{"compound": "orthorhombic ordered Mg0.5Zn0.5Se", "space_group": "No. 26", "system": "Li atom occupying a Zn lattice site (Li_Zn)", "method": "r2SCAN+rVV10 with HSE06 band edges", "remark": "further charges may be stable", "acceptor level (-/0) above E_v [eV]": 0.57, "acceptor level (-/0) below E_c [eV]": 2.43}
{"compound": "monoclinic LaSe2 (lanthanum diselenide)", "space_group": "No. 14", "system": "As atom occupying a Se lattice site (As_Se), reduced coordinates (0.5, 0.68, 0.38), position 4e", "method": "HSE06", "acceptor level (-/0) above E_v [eV]": 0.00, "acceptor level (-/0) below E_c [eV]": 0.68}
{"compound": "monoclinic C14H14BrNO5", "space_group": "No. 4", "system": "F atom occupying an O lattice site (F_O), site at 0.46 0.91 0.18, multiplicity 2, Wyckoff letter a", "method": "r2SCAN+rVV10 with HSE06 band edges", "donor level (0/+) above E_v [eV]": 0.46, "donor level (0/+) below E_c [eV]": 2.47, "acceptor level (-/0) above E_v [eV]": 2.53, "acceptor level (-/0) below E_c [eV]": 0.39}
{"compound": "beta-gallium(III) oxide", "system": "Zn atom occupying a Ga lattice site next to a Li atom occupying a Ga lattice site (Zn_Ga–Li_Ga)", "method": "PBE0", "acceptor level (-/0) above E_v [eV]": 2.01, "double acceptor level (2-/-) above E_v [eV]": 2.21, "triple acceptor level (3-/2-) above E_v [eV]": 2.68}
{"compound": "Lu4Hf3O12", "space_group": "P-1", "system": "O vacancy, site 2i at 0.17 0.43 0.57", "method": "r2SCAN with HSE06 band edges", "remark": "further charges may be stable", "double donor level (+/2+) above E_v [eV]": 3.80, "double donor level (+/2+) below E_c [eV]": 2.40, "donor level (0/+) above E_v [eV]": 4.14, "donor level (0/+) below E_c [eV]": 2.06}
{"compound": "β-silicon nitride", "system": "H at an interstitial site next to a Mg atom occupying a Si lattice site (H_i–Mg_Si)", "method": "HSE06", "acceptor level (-/0) above E_v [eV]": 0.70, "acceptor level (-/0) below E_c [eV]": 5.07, "transition level (3-/-) above E_v [eV]": 4.67, "transition level (3-/-) below E_c [eV]": 1.10}
{"compound": "SrCa2Te3", "space_group": "Immm", "system": "Te vacancy, site 4j at 0.5 0 0.17", "method": "r2SCAN+rVV10 with HSE06 band edges", "remark": "further charges may be stable", "double donor level (+/2+) above E_v [eV]": 1.09, "double donor level (+/2+) below E_c [eV]": 1.24, "donor level (0/+) above E_v [eV]": 2.00, "donor level (0/+) below E_c [eV]": 0.33}
{"compound": "LiPrO2", "space_group": "P21/c", "system": "Fe on Li's site", "method": "DD-RSH-CAM", "remark": "further charges may be stable; 4f levels left out", "triple donor level (2+/3+) above E_v [eV]": 0.04, "triple donor level (2+/3+) below E_c [eV]": 6.19, "double donor level (+/2+) above E_v [eV]": 3.12, "double donor level (+/2+) below E_c [eV]": 3.11, "donor level (0/+) above E_v [eV]": 4.74, "donor level (0/+) below E_c [eV]": 1.49}